DFT results

Q: What does r²SCAN give for AlRu2Si in No. 123 (1 + 1 superlattice)?
A: The volume is 12.7 Å3/atom.

Q: What does PET-OMAD-S (machine-learned potential) give for ZrHf2C2N in No. 107?
A: The G_H is 163.7 GPa, the E_VRH is 398.2 GPa, the C11 is 444.6 GPa, the C12 is 171.4 GPa, the C13 is 86.75 GPa and the C33 is 528.5 GPa.

Task: estimate the PBE result for Cs2NaAsO4 in P21/m.
Answer: net spin moment 0.00 μB per atom

Q: What does HSE06 give for cubic sodium sulfide?
A: The calculated E_g^dir is 3.53 eV.

Q: What does HSE06 give for sodium sulfate-III?
A: The calculated band gap is 6.99 eV.

Task: estimate the PBEsol result for MgGa2 in Imma.
Answer: logarithmic average phonon frequency ω_log 7.1 meV, λ_L (clean limit) 35 nm, intrinsic coherence length ξ_0 164 nm, superconducting gap variation over the Fermi surface 33 % and electron–phonon coupling constant times mean square phonon energy 142 meV²

In experiments on LuRh4B4 (P42/nmc), the band gap is 0 eV (CeCo4B4 type, a metal, no gap).
Task: estimate the r²SCAN result for LuRh4B4 in P42/nmc.
Answer: calculated band gap 0.00 eV

Q: What does strained cells' stresses (r²SCAN+rVV10) give for tetragonal PbTiO3 in P4mm (temperature: 300, carriers: holes, doping: 19)?
A: The longitudinal modulus M passed to AMSET is 161 GPa.

Task: estimate the r²SCAN, of the electrons alone, at long wavelengths result for LaBN2 in R-3m.
Answer: refr. index 2.111 and double refraction 0.252

Task: estimate the LDA result for defect chalcopyrite zinc indium selenide.
Answer: heat of formation -0.56 eV atom⁻¹

Q: What does PBE give for SnPdSc in No. 62?
A: The mass density is 7.43 g/cm³, the energy of cohesion is 4.48 eV atom⁻¹ and the density of states at the Fermi energy is 0.51 per eV per atom.

Task: estimate the PBEsol result for In2MgGeN4 in No. 82.
Answer: Debye temperature from elastic constants 476.1 K